DFT results

| compound | symmetry | functional | result |
|---|---|---|---|
| ZnCu2GeSTe3 | Cm | r2SCAN meta-GGA | volume of the unit cell (16 atoms) 396.7 Å³ |
| AgAuCl4 | C2/c | DFT-LDA | volume of the unit cell (Z = 4) 517.9 Å³; volume per atom 21.58 Å³ |
| MnCr2Zn2O8 | P21/c | PBE+U | volume of the unit cell 368.4 Å³; number of formula units Z 2 |
| AcOBr (actinium oxybromide) | P4/nmm | r2SCAN+rVV10 | volume of the unit cell (6 atoms) 138.1 Å³; volume per atom 23.01 Å³ |